{"formula": "orthorhombic Sr5Ga2P6", "sg": "Pbam", "xc": "HSE06 hybrid DFT", "calculated minimum direct energy gap [eV]": 0.73, "bandgap calculated with spin–orbit coupling (SOC) [eV]": 0.73}
{"formula": "tetragonal Cd4BeSeTe4", "sg": "I-4m2", "xc": "DFT (PBEsol)", "calculated VBM–CBM gap [eV]": 0.8}
{"formula": "tetragonal La2Ir3PtAs4", "sg": "P-4m2", "xc": "r2SCAN meta-GGA", "net magnetization [μ_B/atom]": 0.0}
{"formula": "trigonal Fe7GaAl4", "sg": "P-3m1", "case": "(10-10) face, slab thickness = 7.0 Å", "xc": "DFT-LDA", "remark": "doubtful: the cells may differ in a second way, such as a distortion that only some of them made, so their differences needn't come from the stated change", "net magnetization [μ_B/atom]": 1.2}
{"formula": "ScHf2Ni9", "sg": "R-3m", "xc": "r2SCAN meta-GGA", "N(EF) with SOC [per eV per atom]": 0.82, "atomization energy per atom with SOC [eV per atom]": 5.17}
{"formula": "cubic WRu3", "sg": "Pm-3m", "xc": "r2SCAN meta-GGA", "e-ph coupling constant": 0.682, "electron MFP at 300 K [nm]": 6.792}
{"formula": "tetragonal Sr3PbS4", "sg": "P4/mmm", "xc": "DFT-LDA", "atomic volume [Å³ per atom]": 26}
{"formula": "ScNb2B6", "sg": "P6/mmm", "xc": "HSEsol", "stiffness matrix element C33 [GPa]": 483.4, "stiffness matrix element C44 [GPa]": 277.9, "Poisson's ratio (Hill)": 0.155, "longitudinal sound velocity vl (polycrystalline) [km/s]": 10.22, "S-wave velocity of the polycrystalline material [km/s]": 6.532, "Debye temperature derived from elastic moduli [K]": 1023}
{"formula": "monoclinic Cu2HgSiTe2Se2", "sg": "C2", "case": "conduction electrons", "xc": "HSE06 + SOC", "peak relaxation-time-normalized power factor at 300 K with S at least 100 μV K⁻¹ in absolute value [×10¹⁰ W/(m K² s)]": 2.0, "peak relaxation-time-normalized power factor at 600 K with S at least 100 μV K⁻¹ in absolute value [×10¹⁰ W/(m K² s)]": 14}
{"formula": "BiAlS3", "sg": "P21/c", "case": "at 300 K", "xc": "r²SCAN+rVV10", "50% thermal conductivity accumulation frequency at 100 nm grain size [cm⁻¹]": 36, "90% thermal conductivity accumulation frequency at 100 nm grain size [cm⁻¹]": 192}
{"formula": "orthorhombic CaCuF4", "sg": "Cmc21", "xc": "r²SCAN shifted to the HSE06 gap", "index of refraction along a at a wavelength of 589 nm": 1.58, "RI at 589 nm (along b)": 1.48, "real part of the refractive index for E ∥ c at 589 nm": 1.53}
{"formula": "orthorhombic Cr4B", "sg": "Pmmm", "xc": "r2SCAN meta-GGA", "formation energy [eV per atom]": -0.1}